PBEsol+U, on the crystal relaxed again in that run on orthorhombic yttrium orthoferrite [Pnma] finished: highest zone-center phonon frequency with LO-TO splitting = 635 cm^-1
r2SCAN+rVV10 run on amorphous Te0.59As0.35Sb0.06 (remark: a learned potential made the glass) finished: mass density ρm = 5.508 g cm⁻³, elastic modulus = 19.446 GPa, average coordination number = 2.503, mean bond distance = 2.699 Å, energy of formation = 0.103 eV per atom
HSE06 run on C14H9F3N3 [P-1] finished: calculated minimum direct band gap = 1.61 eV
r2SCAN run on Ba5Ga6F2 [P-3c1] finished: hull distance = 0.0 meV atom⁻¹, cohesive energy = 3.63 eV per atom, mass per unit volume = 4.98 g cm⁻³
r2SCAN+rVV10 run on Pt3Te8 [R-3] finished: minimum ħω_p over polarizations = 3.59 eV, median-to-maximum ratio of the plasma frequencies along the three principal axes = 0.77
r2SCAN shifted to the HSE06 gap run on SrIn2(P2O7)2 [C2/c] finished: photon energy hν at the 1 per micron onset of direct absorption = 6.78 eV, calculated energy difference ΔE (absorption onset minus band gap) = 0.92 eV, photon energy hν at the 10 per micron onset of direct absorption = 7.61 eV, direct absorption coefficient at 589 nm = 0.00 per μm, ideal PCE at 0.5 μm absorber thickness (direct transitions only) = 0.0 %
r2SCAN shifted to the HSE06 gap run on Cs3Rh2H9 [P63/mmc] finished: photon energy hν at the 1 per micron onset of direct absorption = 3.69 eV, calculated energy difference ΔE (absorption onset minus band gap) = 0.08 eV, direct absorption coefficient at 589 nm = 0.00 per μm, ideal PCE at 0.5 μm absorber thickness (direct transitions only) = 0.6 %
r2SCAN run on NpFe2Ge2 [C2/m] (remark: metallic, and in good metals electrons carry most of the heat) finished: Pugh's ratio B/G = 1.83, speed of longitudinal sound waves = 4.28 km/s, S-wave velocity VS = 2.41 km/s, mean sound velocity vm = 2.68 km/s, Debye temperature = 309 K, minimum lattice thermal conductivity = 0.76 W/m·K